Simulation summary

ScGeF7 in Imma / r2SCAN+rVV10 / magnetic moment 0.00 μB per atom
LaAg2O4 in I41/a, neutral O interstitial, 28-atom cell, from the pure elements / r2SCAN meta-GGA / ΔE$_{f}$ 3.57 eV
monoclinic Mo(PO$_{4}$)F in C2/m, #12, absolute temperature 600 K / r2SCAN+U / κ$_{ph}$ 2.6 W/mK / isotopically pure lattice thermal conductivity 2.6 W/mK / polycrystalline lattice thermal conductivity (100 nm grain size) 2.4 W/mK / thermal diffusivity α (lattice only) 0.95 mm²/s / isochoric volumetric heat capacity 2.77 MJ/(m³ K) / anharmonic linewidth/frequency (heat-capacity-weighted, %) 5.4
amorphous La-Ca-Ti (30 at.% Ca and 26 at.% Ti, balance La) / r2SCAN meta-GGA (remark: a learned potential made the glass; the alloy has partly unmixed) / mass density 4.22 g/cm^3
monoclinic Ca$_{3}$Er$_{2}$UN$_{6}$ in C2/m, #12 / r2SCAN meta-GGA / number of electrons in occupied 2p states per N atom 4.2 / band center ε_2p − E$_{VBM}$ of occupied N states -1.32 eV
CeSc3S6 in P21/m / r2SCAN meta-GGA / minimum Sc–S interatomic distance 2.51 Å / minimum Ce–S interatomic distance 2.87 Å
monoclinic Sr(H$_{2}$PO$_{2}$)$_{2}$ in C2/c, #15 / r2SCAN meta-GGA / bulk modulus 16 GPa
tetragonal Fe$_{2}$PtPd in P4/mmm, #123, +0.8% biaxial strain parallel to (001) / vdW-DF / calculated VBM–CBM gap 0.00 eV